Formula  Symmetry  Theory  Result
Ge2Mn2Sm  I4/mmm  r2SCAN  unit cell volume 186.3 Å³; number of formula units Z 2
Li6ZnGe2  P3m1  r2SCAN  unit cell volume 131.5 Å³; number of atoms in the cell 9
Li5O6Re  C2/m  PBE  unit cell volume 212.6 Å³; number of formula units Z 2
Bi2O3 (bismuth(III) oxide)  P21212  r²SCANh  unit cell volume (60 atoms) 1079 Å³; volume per atom 17.98 Å³
In2MoO8Te  Cmmm  HISS  unit cell volume (Z = 2) 283.7 Å³
layered perovskite Li2O7SrTa2  Cmcm  r2SCAN  unit cell volume (Z = 4) 564.0 Å³; volume per atom 11.75 Å³
GeMgS3SeZn  P1  WC  unit cell volume 153.1 Å³; number of formula units Z 1
KSTeY  R3m  PBE  unit cell volume (hexagonal axes) 369.3 Å³; number of atoms in the cell 12
Ni3Rb2S4  Fmmm  PBE  unit cell volume 841.3 Å³; number of atoms in the cell 36
GeOScTa  P-6m2  PBEsol  unit cell volume (Z = 2) 113.8 Å³
CoGa2O4 (cobalt gallate)  Imma  HSE06  unit cell volume (28 atoms) 286.7 Å³; volume per atom 10.24 Å³
ordered Sn0.25Si0.75  R3m  WC  unit cell volume (hexagonal axes, 12 atoms) 279.9 Å³; volume per atom 23.33 Å³
ilmenite-type zinc metastannate  R-3  PBEsol  unit cell volume (hexagonal axes) 341.2 Å³; number of atoms in the cell 30
In5As4Sb  I-4m2  GFN1-xTB (tight binding)  unit cell volume 588.1 Å³; number of formula units Z 2
NaS2Tl  R-3m  PET-OMat-S (machine-learned potential)  unit cell volume (hexagonal axes, 12 atoms) 275.4 Å³
V4Mo3  R-3m  SG4  unit cell volume (hexagonal axes, Z = 3) 292.6 Å³
Pt3SbTl2  P6/mmm  r²SCAN+rVV10  unit cell volume 130.7 Å³; number of atoms in the cell 6
AlCo2Fe  Fm-3m  EAM (force field)  unit cell volume (Z = 4) 194.5 Å³; volume per atom 12.15 Å³
AgCu7  Fm-3m  r2SCAN  unit cell volume 391.6 Å³; number of atoms in the cell 32; volume per atom 12.24 Å³
La5Nb2O12  C2/m  HSE06  unit cell volume (38 atoms) 587.5 Å³
CuO3Pt  Cmmm  PBE  unit cell volume (Z = 4) 234.8 Å³
La2RuSi3  Fmmm  r2SCAN  unit cell volume 1046 Å³; number of atoms in the cell 48; volume per atom 21.80 Å³
Ir2SbSn2Zr  P3m1  r2SCAN  unit cell volume 384.1 Å³; number of formula units Z 3
CsPbBr3 (cesium lead tribromide)  Cmcm  PET-MAD-S 1.6 (machine-learned potential)  unit cell volume (20 atoms) 777.2 Å³